{"formula": "trigonal Ni2In2Sn(0001) surface", "sg": "#156", "case": "non-spin-polarized", "xc": "DFT (r2SCAN)", "specific surface energy [J/m²]": 1.0}
{"formula": "rhombohedral LaFeO3(12-32) surface", "xc": "DFT (r2SCAN)", "specific surface energy [J/m²]": 1.2}
{"formula": "V4Pd", "sg": "Fmmm", "case": "(100) surface, 9.2 Å film", "xc": "SevenNet-l3i5 (machine-learned potential)", "specific surface energy [J/m²]": 2.4}
{"formula": "stannite-type Cu2CdSiTe4(102) surface", "xc": "DFT (r2SCAN)", "specific surface energy [J/m²]": 0.4}
{"formula": "Be19Sn3Ge20P38", "sg": "P2", "case": "(11-1) surface", "xc": "DFT (r2SCAN)", "remark": "may be polar", "specific surface energy [J/m²]": 1.1}
{"formula": "tetragonal Ta3Ge(100) surface", "sg": "#82", "xc": "DFT (r2SCAN)", "specific surface energy [J/m²]": 2.6}
{"formula": "tetragonal Tm2Au2In(100) surface", "sg": "#127", "case": "terminated by a half layer of In over Au", "xc": "DFT (r2SCAN)", "specific surface energy [J/m²]": 1.3}
{"formula": "rhombohedral ordered PbSe0.5Te0.5(11-20) surface", "sg": "#160", "case": "thickness t = 4.3 Å", "xc": "HSEsol", "remark": "doubtful: it includes the strain energy of another functional's geometry", "specific surface energy [J/m²]": 0.3}
{"formula": "orthorhombic CaB2C6(001) surface", "sg": "#65", "xc": "DFT (r2SCAN)", "specific surface energy [J/m²]": 0.9}
{"formula": "rhombohedral Na2Mg(CO3)2(01-18) surface", "sg": "#148", "xc": "DFT (r2SCAN)", "specific surface energy [J/m²]": 0.4}
{"formula": "orthorhombic Ca2CdO3(001) surface", "sg": "#71", "case": "thickness t = 15.0 Å", "xc": "r2SCAN+D3(BJ)", "specific surface energy [J/m²]": 1.9}
{"formula": "inverse Heusler Mn2CoSi", "sg": "F-43m", "case": "(110) surface", "xc": "DFT (r2SCAN)", "specific surface energy [J/m²]": 1.9}
{"formula": "monoclinic Cd2Sn2SbP3(110) surface", "sg": "#5", "xc": "r2SCAN+rVV10", "specific surface energy [J/m²]": 0.8}
{"formula": "orthorhombic La2ZnGa3(111) surface", "sg": "#69", "xc": "DFT (r2SCAN)", "specific surface energy [J/m²]": 1.0}
{"formula": "AuIn", "sg": "P63/mmc", "case": "(10-10) surface, 14.9 Å film", "xc": "optB86b-vdW", "remark": "doubtful: it includes the strain energy of another functional's geometry", "specific surface energy [J/m²]": 0.8}
{"formula": "tetragonal Pd4Au3Al(100) surface", "sg": "#139", "case": "thickness t = 6.1 Å", "xc": "r2SCAN+D3(BJ)", "remark": "doubtful: it includes the strain energy of another functional's geometry", "specific surface energy [J/m²]": 1.8}
{"formula": "trigonal Zr3Si2C2(10-13) surface", "sg": "#164", "xc": "DFT (PBEsol)", "specific surface energy [J/m²]": 1.8}
{"formula": "rhombohedral NOF3(02-21) surface", "sg": "#160", "xc": "r2SCAN+rVV10", "specific surface energy [J/m²]": 0.1}
{"formula": "tetragonal Mg2TiO4(103) surface", "xc": "DFT (PBEsol)", "remark": "may be polar", "specific surface energy [J/m²]": 1.4}
{"formula": "orthorhombic TbDy2Pd(021) surface", "sg": "#62", "xc": "DFT (PBEsol)", "specific surface energy [J/m²]": 1.2}
{"formula": "Pd2InAs", "sg": "P21/c", "case": "(011) surface", "xc": "DFT (r2SCAN)", "specific surface energy [J/m²]": 0.9}
{"formula": "CdGaPS", "sg": "R3m", "case": "(11-20) surface, ending in CdGaPS over CdGaPS", "xc": "DFT (r2SCAN)", "specific surface energy [J/m²]": 0.6}
{"formula": "tetragonal VCr4Al(101) surface", "sg": "#123", "case": "thickness t = 10.9 Å", "xc": "DFT (PBEsol)", "specific surface energy [J/m²]": 3.1}
{"formula": "rhombohedral Ti2CuAl4(11-20) surface", "sg": "#160", "case": "thickness t = 7.0 Å", "xc": "DFT (PBEsol)", "specific surface energy [J/m²]": 1.5}